First-principles data

r2SCAN+rVV10 gives NaLi5At6 in C2/m a calculated Eg (direct) of 3.46 eV, a calculated band-gap energy (incl. SOC) of 2.56 eV and a calculated spin-orbit-corrected direct band-gap energy of 2.56 eV.
HSE06 gives CsCu2Ge2Se6Tl in P4cc, No. 103 a calculated Eg (direct) of 2.26 eV, a crystallographic density Dx of 4.99 g/cc and a decomposition energy ΔEd (compound minus competing phases) of 43 meV atom⁻¹.
HSE06 gives AmO2Rb in P6_3/mmc, No. 194 a calculated Eg (direct) of 2.12 eV.
r2SCAN+U gives Ge2O6Ti in P4_2/mnm, No. 136 a calculated Eg (direct) of 2.18 eV.
As measured, Ga0.75Al0.25As (alloy, F-43m) has a band gap of 1.81 eV (film, 300 K, direct, reflectivity). HSEsol predicts that Ga3AlAs4 in I-42m has a calculated Eg (direct) of 1.75 eV, a calculated band-gap energy (incl. SOC) of 1.64 eV, a crystallographic density Dx of 4.98 g/cc and a decomposition energy ΔEd (compound minus competing phases) of 3 meV atom⁻¹.
HSE06 predicts that C11H9Cl2N3O5 in P-1, No. 2 has a calculated Eg (direct) of 3.55 eV and a calculated band-gap energy (incl. SOC) of 3.55 eV.
r2SCAN predicts that Ca2S5ZnZr in Cmc2_1, No. 36 has a calculated Eg (direct) of 1.29 eV.
r2SCAN+rVV10 predicts that Cs2RbRhCl6 in Fm-3m has a calculated Eg (direct) of 2.17 eV.
G₀W₀@r2SCAN, plus r2SCAN's shift by spin-orbit coupling gives scheelite strontium tungstate in I4_1/a, No. 88 (r2SCAN-optimized structure) a calculated Eg (direct) of 7.03 eV.
r2SCANh predicts that potassium disilicate in Cc, No. 9 has a calculated Eg (direct) of 5.96 eV.
HSE06 gives Ho3N4Y in Pm-3m, No. 221 (remark: 4f levels left out) a calculated Eg (direct) of 0.95 eV.
HSE06 predicts that Fe2Rb4S5 in P-1, No. 2 has a calculated Eg (direct) of 2.56 eV.